Simulation summary

When an YGa₆ contact to H-terminated diamond (001) is calculated with r2SCAN with HSE06 band edges (remark: this method failed its lab check), the barrier height ΦBn is 4.91 eV and the barrier height ΦBp is 0.38 eV.
We ran r2SCAN with hybrid band edges on amorphous Sc0.8Y0.2O1.5 on monolayer MoS2 (remark: a learned potential made the glass; this method failed its lab check) and found that its electron barrier height is 3.212 eV.
When a LaIr₅ contact to 6H-SiC (0001̄) is calculated with r2SCAN with HSE06 band edges (remark: this method failed its lab check), the barrier height ΦBn is 0.76 eV and the barrier height ΦBp is 2.15 eV.
When a ScZn contact to ZnTe (001) is calculated with r2SCAN with HSE06 band edges (remark: this method failed its lab check), the barrier height ΦBn is 0.98 eV and the barrier height ΦBp is 0.98 eV.